Computed values

Formula	Space group	Theory	Result
ZrHf3O8	P-4m2, tetragonal	r²SCAN	volume of the conventional unit cell 133.7 Å³; number of formula units Z 1
WTa2O8	Cm, monoclinic	GGA-PBEsol	volume of the conventional unit cell 303.5 Å³; number of formula units Z 2; volume per atom 13.79 Å³
BiCa4SeSI	I-4m2, tetragonal	r²SCAN	volume of the conventional unit cell (Z = 2) 473.6 Å³; volume per atom 29.60 Å³
LaSCl	P4/nmm, tetragonal	GGA-PBEsol	volume of the conventional unit cell (Z = 2) 137.1 Å³
W4CoNiB4	Pmmm	r²SCAN	volume of the conventional unit cell 101.9 Å³; number of atoms in the cell 10
Ni2Lu Laves phase	-	r²SCAN	volume of the conventional unit cell 343.2 Å³; number of atoms in the cell 24
Ga2CaO4	Fd-3m, cubic	r²SCAN+U	volume of the conventional unit cell 655.8 Å³; number of formula units Z 8
InIrLaCa	Amm2, orthorhombic	MS1	volume of the conventional unit cell 215.4 Å³; number of formula units Z 2
GaIn3Se4	P3m1, trigonal	r²SCAN+D3(BJ)	volume of the conventional unit cell 225.4 Å³; number of formula units Z 1; volume per atom 28.17 Å³
TaScO4	C2/c, monoclinic	GGA-PBEsol	volume of the conventional unit cell 260.7 Å³; number of formula units Z 4
Hg4Cd2Se3Te3	P3m1, trigonal	r²SCAN	volume of the conventional unit cell 388.5 Å³; number of atoms in the cell 12; volume per atom 32.37 Å³
SnAuSb	F-43m, cubic	PET-MAD-S 1.6 (machine-learned potential)	volume of the conventional unit cell (12 atoms) 312.3 Å³
GeBi2S2Te2	Pmm2, orthorhombic	r²SCAN+SOC	volume of the conventional unit cell 440.0 Å³; number of formula units Z 2; volume per atom 31.43 Å³
Tm6Mn6As17	I-43m	GGA-PBE	volume of the conventional unit cell (Z = 2) 1176 Å³
PdNb5Li2	P4mm, tetragonal	r²SCAN	volume of the conventional unit cell 275.7 Å³; number of atoms in the cell 16; volume per atom 17.23 Å³
ZnHgCdSe3	P3m1, trigonal	GGA-PBEsol	volume of the conventional unit cell 158.9 Å³; number of atoms in the cell 6
LaYTaNbO8	C2	GGA-PBEsol	volume of the conventional unit cell 306.5 Å³; number of atoms in the cell 24
RuNiCu3Al5	P4mm	MACE-MPA-0 (machine-learned potential)	volume of the conventional unit cell 130.1 Å³; number of atoms in the cell 10
NiCo3Fe12	Pm-3m, cubic	r²SCAN	volume of the conventional unit cell (16 atoms) 183.6 Å³
Ga6O	R-3m, rhombohedral	GGA-PBEsol	volume of the conventional unit cell (hexagonal axes, 42 atoms) 857.6 Å³
PtZr2S4Se2	P3m1, trigonal	r²SCAN+D3(BJ)	volume of the conventional unit cell (9 atoms) 200.5 Å³; volume per atom 22.28 Å³
ScAsF8	P-1, triclinic	r²SCAN	volume of the conventional unit cell (Z = 4) 557.6 Å³; volume per atom 13.94 Å³
WGe2	I4/mmm, tetragonal	PET-OMat-S (machine-learned potential)	volume of the conventional unit cell 92.70 Å³; number of formula units Z 2
Pd5PtCo	R3m, rhombohedral	EAM (force field)	volume of the conventional unit cell (hexagonal axes) 300.1 Å³; number of atoms in the cell 21; volume per atom 14.29 Å³
In2PdLi	Fm-3m, cubic	DFT-LDA	volume of the conventional unit cell 266.1 Å³; number of atoms in the cell 16
BaO2	Immm	r²SCAN	volume of the conventional unit cell 109.8 Å³; number of atoms in the cell 6
B31 NiSi	-	AM05	volume of the conventional unit cell (8 atoms) 93.96 Å³
In4PAs3	Pmm2	GGA-PBE	volume of the conventional unit cell 230.6 Å³; number of formula units Z 1
ordered Si2.5Ge0.5N4	Cc, monoclinic	GFN1-xTB (tight binding)	volume of the conventional unit cell (56 atoms) 651.6 Å³
rutile ZnF2	P42/mnm, tetragonal	PET-OMAD-S (machine-learned potential)	volume of the conventional unit cell 69.76 Å³; number of atoms in the cell 6
B2PN	P-4m2	SevenNet-l3i5 (machine-learned potential)	volume of the conventional unit cell (Z = 1) 32.76 Å³
MoW7Se16	P-6m2, hexagonal	r²SCAN+rVV10	volume of the conventional unit cell 496.1 Å³; number of formula units Z 1